Calculated properties

MnFe3Co in Cm by MEAM (force field) -> cell volume 117.1 Å³, number of atoms in the cell 10
NiRu in #166 by GGA-PBEsol -> unit cell volume (hexagonal axes, 12 atoms) 145.1 Å³, volume per atom 12.10 Å³
BaWF6 in C2/m by r2SCAN+U -> cell volume (Z = 2) 241.6 Å³, volume per atom 15.10 Å³
Ga<sub>4</sub>NP<sub>2</sub>Sb in #42 by GGA-PBEsol -> unit cell volume (Z = 4) 609.2 Å³
KAgI<sub>2</sub> (potassium diiodoargentate) in #122 by r2SCAN+rVV10 -> unit cell volume (16 atoms) 593.1 Å³
La<sub>2</sub>Rh<sub>2</sub>In in #127 by r2SCAN+rVV10 -> cell volume 230.2 Å³, number of formula units Z 2
Sr6In2O in Fm-3m by GGA-PBEsol -> unit cell volume (Z = 4) 1172 Å³
NbNi5 in C2/m by GGA-PBEsol -> volume of the conventional unit cell 136.6 Å³, number of formula units Z 2